Calculated properties

We ran DFT (r2SCAN) on La2PtAgZn in P21/m and found that its ρλ along the worst axis is 34.0 ×10⁻¹⁶ Ω m².

We ran DFT (r2SCAN) on MgAu2Al in P63/mmc and found that its ρλ along the worst axis is 22.4 ×10⁻¹⁶ Ω m².